Task: estimate the r2SCAN meta-GGA result for the (100) surface of CsBiNb2O7 (Pmc21) (ending in half a plane of Cs over O).
Answer: surface energy γ 0.28 J m⁻²

Task: estimate the r2SCAN meta-GGA result for the (001) surface of BaAu2As4 (Fddd).
Answer: surface energy γ 0.38 J m⁻²